Calculated properties

crystal, space group, method, result
C14 ZrOs2, -, DFT (PBEsol), unit cell volume 197.8 Å³; number of formula units Z 4
geikielite (MgTiO3), R-3, rigid-ion Morse (force field), "unit-cell volume (hexagonal axes, 30 atoms) 317.1 Å³"
rocksalt PbTe, -, DFT (PBEsol), unit cell volume (8 atoms) 267.2 Å³
Cu2BeGeSe4, I-4, r2SCAN meta-GGA, cell volume (16 atoms) 324.0 Å³
LiCrSiO4, Pnma, r2SCAN+U, conventional cell volume 268.5 Å³; number of atoms in the cell 28
Sr2ZrOsO6, C2/m, r2SCAN meta-GGA, unit cell volume (20 atoms) 262.2 Å³
RbCuTaN2, P-4m2, MACE-MPA-0 (machine-learned potential), volume of the unit cell 90.04 Å³; number of formula units Z 1
NaBO2, I-42d, HSE06 hybrid DFT, cell volume 134.9 Å³; number of atoms in the cell 16
KMgLaWO6, F-43m, r2SCAN meta-GGA, volume of the conventional unit cell (40 atoms) 493.1 Å³
CdZnTe2, R3m, MACE-MPA-0 (machine-learned potential), volume of the conventional unit cell (hexagonal axes) 398.8 Å³; number of formula units Z 3
Mn5O8, C2/m, r2SCAN meta-GGA, volume of the unit cell (26 atoms) 267.8 Å³
SiO2, I-4, r2SCAN meta-GGA, volume of the conventional unit cell (Z = 10) 670.2 Å³
CsCl-type RhGa, -, r2SCAN+D3, volume of the conventional unit cell 26.70 Å³; number of atoms in the cell 2
InGa3P3Sb, P3m1, DFT-LDA, cell volume 184.7 Å³; number of formula units Z 1
Lu5TiZn6, Immm, r2SCAN meta-GGA, cell volume (24 atoms) 475.3 Å³; volume per atom 19.80 Å³
Ga3AlO6, Cm, MACE-MPA-0 (machine-learned potential), cell volume 210.8 Å³; number of formula units Z 2
CdPb3Sn2S6, Pm, HSE06 hybrid DFT, unit cell volume 309.4 Å³; number of atoms in the cell 12; volume per atom 25.78 Å³
C3S2, Cmce, HSE06+D3, volume of the conventional unit cell (20 atoms) 468.1 Å³
LiBeSb, R3m, r2SCAN+rVV10, "volume of the unit cell (hexagonal axes, 45 atoms) 755.5 Å³"
W, P6/mmm, DFT (PBEsol), volume of the conventional unit cell 48.32 Å³; number of atoms in the cell 3
LaAu3In4, P4/mmm, r2SCAN meta-GGA, unit cell volume (8 atoms) 190.7 Å³; volume per atom 23.84 Å³
GdRhZn, Pnma, r2SCAN meta-GGA, cell volume 227.4 Å³; number of atoms in the cell 12
Be3Hg3SeTe5, P3m1, PET-OMAD-S (machine-learned potential), cell volume V 323.9 Å³; number of atoms in the cell 12; volume per atom 26.99 Å³
NbRu2Al6, Fmmm, DFT (PBEsol), cell volume V (36 atoms) 528.2 Å³